Simulation summary

crystal, symmetry, system, method, result
Ga2SeTe2, Imm2, +0.75% uniaxial strain along [100], r²SCAN, energy relative to the unstrained structure 0.369 meV atom⁻¹; tension-positive uniaxial stress 0.502 GPa
α-PbO2-type germanium oxide, -, -1% equibiaxial strain in (010), LDA, energy relative to the unstrained structure 2.607 meV atom⁻¹; mean in-plane stress σ∥ (positive = tensile) -4.569 GPa